C$_4$H$_5$IN$_4$O$_2$ [P$\bar{1}$, triclinic] was studied in r2SCAN+rVV10, where its m$_e$* equals 6.60 m_0.
Within DFT-PBEsol, Sc4Li4Te7Se [R3m] (remark: doubtful: the gap is so narrow that the bands may be inverted) is found to have a m$_e$* of 0.59 m_0.